{"formula": "amorphous Nb77Ta23 oxide", "xc": "r2SCAN with HSE06's shift", "remark": "a learned potential made the glass", "computed Tauc optical gap [eV]": 4.18}